Calculated properties

When a neutral Pd vacancy in orthorhombic niobium palladium silicide NbPdSi in Pnma, no. 62 (at the Pd-rich extreme) is calculated with r2SCAN, the energy of formation with atoms fixed at their unrelaxed positions is 2.39 eV and the change in total magnetic moment is 0.0 Bohr magnetons.

When rhombohedral Ti-Nb-Pt compound Ti3Nb3Pt2 in R32, no. 155 is calculated with r2SCAN, the unsigned quadrupole coupling constant (QCC) of Nb is 94.4 MHz and the highest Nb NQR frequency is 15.7 MHz.

When monoclinic NiY4SeS2 in P2/m, no. 10 is calculated with r2SCAN, the electronic density of states at the Fermi level N(E_F) is 0.53 per eV per atom.

When cubic barium thallium tantalum oxide Ba2TlTaO6 in Fm-3m, no. 225 is calculated with r2SCAN, the min. optical phonon freq. at Γ (imag. as negative) is -91.97 cm^-1.